Simulation summary

| compound | symmetry | functional | bulk modulus [GPa] |
|---|---|---|---|
| Sr2PtCu3Ga4 | P-4m2 | DFT-r2SCAN | 74 |
| Bi2 Se4 Sn1 | R-3m | r2SCAN+rVV10 | 37 |
| Hf1 Pd1 Si1 | C2/m | PET-OMAD-S (machine-learned potential) | 168 |
| Li1 O6 Sc1 Sn2 | R3 | SevenNet-0+D3(BJ) (machine-learned potential) | 135 |
| Ca2 S4 Sn1 | Cmmm | r2SCAN+rVV10 | 48 |
| As3 La4 S1 | Cmmm | DFT (LDA) | 80 |
| Pd2 Te1 Ti3 | I4/mmm | DFT-r2SCAN | 39 |
| Mg1 Pd2 Pt1 | P4/mmm | DFT-PBEsol | 171 |